{"formula": "TaUCsS6", "sg": "Cmme", "xc": "r²SCAN", "theoretical density [g/cm3]": 3.57, "signed distance to the hull of all other phases (positive above) [meV/atom]": 257, "E_coh per atom [eV per atom]": 4.68}
{"formula": "In2Pb3Se3Cl2", "sg": "R3m", "xc": "r2SCAN with spin-orbit coupling", "r2SCAN+SOC band gap [eV]": 0.20}
{"formula": "ZrHfSnSrO6", "sg": "R3m", "xc": "WC", "remark": "doubtful: it includes the strain energy of another functional's geometry", "ΔH_f [eV per atom]": -2.95}
{"formula": "HfSiS4", "sg": "I41/amd", "xc": "PBEsol", "lowest zone-center optical phonon frequency (negative if imaginary) [cm-1]": -52.81, "mean electronic dielectric constant ε_∞": 8.779, "zero-frequency electronic refractive index (directional average)": 2.963}
{"formula": "InAl3P2As2", "sg": "Pm", "case": "+2.4% biaxial strain in the (001) plane, other dimensions held", "xc": "MS2", "harmonic average of the effective mass of holes over crystal directions [m_e]": 0.242}
{"formula": "zinc aluminum selenide (ZnAl2Se4)", "sg": "I-4", "case": "under uniaxial strain of -3% in the [001] direction", "xc": "HSE06@PBE", "calculated minimum vertical band gap [eV]": 2.973, "experiment": "unstrained ZnAl2Se4 (I-4): band gap = 3.68 eV (single crystal, 10 K, direct, from A exciton series limit, E||c, excitonic reflection spectra)"}
{"formula": "NiPO3", "sg": "C2/m", "case": "2D sheet, 1-layer-thick film", "xc": "rev-vdW-DF2", "remark": "not the ground state", "cleavage energy E_cl [J/m2]": 0.36}
{"formula": "PtSnS4", "sg": "C2/m", "case": "ε = +3% along [001], all other strain components zero", "xc": "rev-vdW-DF2", "calculated minimum vertical band gap [eV]": 1.276}